{"compound": "BiMgMnO₆", "space_group": "P-1", "method": "DFT (r2SCAN)", "isochoric heat capacity (50 K) [J/(mol K)]": 22.5, "isochoric heat capacity (100 K) [J/(mol K)]": 62.1, "isochoric heat capacity (200 K) [J/(mol K)]": 132.3, "isochoric heat capacity (298 K) [J/(mol K)]": 171.0, "isochoric heat capacity (600 K) [J/(mol K)]": 207.9, "isochoric heat capacity (1000 K) [J/(mol K)]": 218.7}